| formula | symmetry | theory | mean interatomic distance between yttrium and its 16 nearest neighbouring atoms [Å] |
|---|---|---|---|
| Mg2LaYPd2Si4 | C222 | r2SCAN | 3.280 |